Within r2SCAN, blue gold (AuIn₂) is found to have a unit cell volume (12 atoms) of 284.3 Å³.

cubic BiTa₃ (Pm3̄n) was studied in r2SCAN+rVV10, where its unit cell volume equals 151.3 Å³, its number of atoms in the cell equals 8 and its volume per atom equals 18.91 Å³.

hexagonal Ag₃Cu (P6₃/mmc) was studied in EAM (force field), where its unit cell volume equals 126.4 Å³ and its number of formula units Z equals 2.

rhombohedral Ba₂InPd₃ (R3̄m) was studied in r2SCAN, where its unit cell volume (hexagonal axes, Z = 3) equals 426.2 Å³.

BaO2 (Cmcm) was studied in SevenNet-l3i5 (machine-learned potential), where its unit cell volume equals 261.3 Å³ and its number of formula units Z equals 4.

Within r2SCAN+U, orthorhombic Ac₂NpO₆ (Pnnm) is found to have a unit cell volume of 362.2 Å³, a number of atoms in the cell of 18 and a volume per atom of 20.12 Å³.

trigonal Cd₃HgSe₂Te₂ (P3m1) was studied in HSE12, where its unit cell volume (8 atoms) equals 255.8 Å³.

orthorhombic B₄Mn₃ (Immm) was studied in HSE06 (remark: doubtful), where its unit cell volume (14 atoms) equals 120.6 Å³.

Within PET-MAD-S 1.6+D3(BJ) (machine-learned potential), CH4N2S (P21/c) is found to have a unit cell volume of 364.8 Å³ and a number of atoms in the cell of 32.

Within r2SCAN+rVV10+SOC, tetragonal B₂Ir₂LaN (I4/mmm) is found to have a unit cell volume (Z = 2) of 152.3 Å³.

triclinic O₇P₂V (P1̄) was studied in PBE, where its unit cell volume (20 atoms) equals 264.8 Å³.

orthorhombic ScSi₂ (Cmmm) was studied in r2SCAN, where its unit cell volume equals 406.3 Å³ and its number of formula units Z equals 8.

Within r2SCAN+rVV10, Rb2VNCl5 (I4/mmm) is found to have a unit cell volume of 959.8 Å³, a number of atoms in the cell of 36 and a volume per atom of 26.66 Å³.

Within HISS, rhombohedral Pd₃Te₂ (R32) is found to have a unit cell volume (hexagonal axes, Z = 3) of 319.1 Å³.

cubic Cu₄MgZr (F4̄3m) was studied in SevenNet-l3i5 (machine-learned potential), where its unit cell volume (24 atoms) equals 354.0 Å³.

Within PBE, hexagonal GePdTi (P6̄2m) is found to have a unit cell volume of 142.7 Å³ and a number of atoms in the cell of 9.

trigonal Ir₇Rh₂ (P3̄1m) was studied in r2SCAN, where its unit cell volume equals 126.8 Å³, its number of formula units Z equals 1 and its volume per atom equals 14.09 Å³.

tetragonal MgSe₂Sr (P4/mmm) was studied in r2SCAN, where its unit cell volume (Z = 1) equals 105.4 Å³ and its volume per atom equals 26.36 Å³.

trigonal As₂LaLi₃ (P3̄m1) was studied in LDA, where its unit cell volume equals 109.0 Å³ and its number of formula units Z equals 1.

Within PBE, tetragonal Br₂Cs₂F₄Zr (P4/mmm) is found to have a unit cell volume of 251.8 Å³ and a number of atoms in the cell of 9.

tetragonal Co₂GeS₄ (I4̄2m) was studied in r2SCAN0 (remark: doubtful: it relaxed to a cell whose proportions differ from the given one's by over 8%), where its unit cell volume equals 298.0 Å³ and its number of formula units Z equals 2.

Within r2SCAN, Cu2HgGeSSe3 (Cm) is found to have a unit cell volume (16 atoms) of 357.5 Å³.

trigonal I₆Pb₂Zn (P3̄1m) was studied in PET-OMAD-S+D3(BJ) (machine-learned potential), where its unit cell volume (Z = 1) equals 320.4 Å³.

monoclinic AuSe (C2/m) was studied in r2SCAN+rVV10, where its unit cell volume equals 187.3 Å³, its number of formula units Z equals 4 and its volume per atom equals 23.41 Å³.

LiNbO3-type O₃TiZn was studied in HSE06, where its unit cell volume (hexagonal axes) equals 307.9 Å³ and its number of atoms in the cell equals 30.

Within PET-OMAD-S (machine-learned potential), trigonal HfO₂ (P3₁21) is found to have a unit cell volume of 217.8 Å³ and a number of atoms in the cell of 9.

monoclinic IrTe₂ (C2) was studied in r2SCAN+rVV10, where its unit cell volume (48 atoms) equals 1169 Å³.

Within HISS, V6Mo3Al2Zn (Immm) is found to have a unit cell volume of 330.2 Å³, a number of formula units Z of 2 and a volume per atom of 13.76 Å³.

hexagonal In₂Pu (P6/mmm) was studied in SevenNet-l3i5 (machine-learned potential) (remark: not the ground state), where its unit cell volume equals 71.25 Å³ and its number of formula units Z equals 1.

Within r2SCAN, monoclinic Cu₂KLaSb₂ (C2/m) is found to have a unit cell volume (Z = 6) of 946.1 Å³.

tetragonal As₂Pd₂Sr (I4/mmm) was studied in r2SCAN+rVV10, where its unit cell volume equals 196.0 Å³ and its number of atoms in the cell equals 10.

Within GFN1-xTB (tight binding), Ga2Al2NP3 (P3m1) is found to have a unit cell volume of 157.9 Å³, a number of atoms in the cell of 8 and a volume per atom of 19.73 Å³.